Calculated properties

MACE-MPA-0 (machine-learned potential) run on TaV2Si2 (P4/mbm, no. 127) finished: conventional cell volume = 139.4 Å³, number of formula units Z = 2, volume per atom = 13.94 Å³
DFT-PBEsol run on InZn2LaGe (Imm2, no. 44) finished: conventional cell volume (Z = 2) = 205.9 Å³, volume per atom = 20.59 Å³
DFT-PBEsol run on vacancy-ordered double perovskite SnCs2Cl6 (Fm-3m, no. 225) finished: conventional cell volume (Z = 4) = 1110 Å³
r2SCAN+rVV10 run on RbRhS2O8 (C2/m, no. 12) finished: conventional cell volume (24 atoms) = 328.3 Å³
TM run on SnFeCo2 (P4/mmm, no. 123) finished: conventional cell volume = 52.17 Å³, number of formula units Z = 1
PET-OMAD-S (machine-learned potential) run on CuPd2Ca2 (Immm, no. 71) finished: conventional cell volume (Z = 2) = 199.6 Å³
DFT-r2SCAN run on ZnNiLa2C (P4/mmm, no. 123) finished: conventional cell volume (5 atoms) = 105.7 Å³
r2SCAN+rVV10 run on GaNiZr (P-62m, no. 189) finished: conventional cell volume (9 atoms) = 138.6 Å³
PET-OMat-S+D3(BJ) (machine-learned potential) run on GaAlSc2Y2N6 (C2, no. 5) finished: conventional cell volume (24 atoms) = 279.7 Å³
r2SCAN+rVV10 run on BiY3Tl4Se8 (R-3m, no. 166) finished: conventional cell volume (hexagonal axes) = 1385 Å³, number of atoms in the cell = 48
SevenNet-0 (machine-learned potential) run on GaScB2N4 (P-42m, no. 111) finished: conventional cell volume = 72.85 Å³, number of formula units Z = 1
DFT-PBEsol run on Sn3SSe2 (Immm, no. 71) finished: conventional cell volume = 305.5 Å³, number of atoms in the cell = 12
DFT-r2SCAN run on LiAlC2O6 (R-3, no. 148) finished: conventional cell volume (hexagonal axes) = 260.1 Å³, number of atoms in the cell = 30, volume per atom = 8.670 Å³
SevenNet-l3i5 (machine-learned potential) run on MoWIr6Ge8 (R3) finished: conventional cell volume (hexagonal axes, 48 atoms) = 729.7 Å³
DFT-PBEsol run on Ga3IrTi2 (R-3m, no. 166) finished: conventional cell volume (hexagonal axes) = 270.0 Å³, number of formula units Z = 3, volume per atom = 15.00 Å³
DFT-r2SCAN run on Pd2ZrMg (P4/mmm, no. 123) finished: conventional cell volume = 69.83 Å³, number of atoms in the cell = 4, volume per atom = 17.46 Å³
DFT-r2SCAN run on Nb2Ti2ZrN5 (R-3m, no. 166) finished: conventional cell volume (hexagonal axes) = 313.8 Å³, number of formula units Z = 3, volume per atom = 10.46 Å³
DFT-r2SCAN run on Mg3B7O13S (I-4c2, no. 120) finished: conventional cell volume (Z = 4) = 875.5 Å³, volume per atom = 9.120 Å³
r2SCAN+rVV10 run on Al2LiSbN4 (Pc, no. 7) finished: conventional cell volume (Z = 2) = 183.8 Å³
rev-vdW-DF2 run on SnSe (Fmm2) finished: conventional cell volume (16 atoms) = 462.6 Å³, volume per atom = 28.91 Å³
r2SCAN+D3(BJ) run on 2H-SnS2 finished: conventional cell volume = 68.75 Å³, number of atoms in the cell = 3, volume per atom = 22.92 Å³
r2SCAN+rVV10 run on K3SbSe3 (P2_13, no. 198) finished: conventional cell volume (Z = 4) = 915.9 Å³
DFT-r2SCAN run on In6Ag2Sr (P4/mmm, no. 123) finished: conventional cell volume (9 atoms) = 231.0 Å³
DFT (LDA) run on Al2NiTi3Zr2Hf (Amm2, no. 38) finished: conventional cell volume = 309.0 Å³, number of formula units Z = 2
DFT-r2SCAN run on Zn2Ni5GeB2 (P4/mbm, no. 127) finished: conventional cell volume = 209.0 Å³, number of atoms in the cell = 20, volume per atom = 10.45 Å³
r2SCAN+rVV10 run on cuprite (Cu2O) finished: conventional cell volume (6 atoms) = 75.66 Å³
HSE06+D3 run on C10H12N2O8Se2 (P-1, no. 2) finished: conventional cell volume (Z = 1) = 376.5 Å³, volume per atom = 11.07 Å³
optB86b-vdW run on NaCaP (F-43m) finished: conventional cell volume (12 atoms) = 304.7 Å³
r2SCAN+rVV10 run on Al6Mn (Cmcm, no. 63) finished: conventional cell volume = 416.8 Å³, number of atoms in the cell = 28
DFT-r2SCAN run on CuMg2 (I4/mcm, no. 140) finished: conventional cell volume (12 atoms) = 212.3 Å³
DFT-r2SCAN run on Ag3Pd12Mn (P4/mmm, no. 123) finished: conventional cell volume (Z = 1) = 244.8 Å³
SevenNet-l3i5 (machine-learned potential) run on ordered W0.5Mo0.5O3 (P4cc, no. 103) finished: conventional cell volume (16 atoms) = 230.0 Å³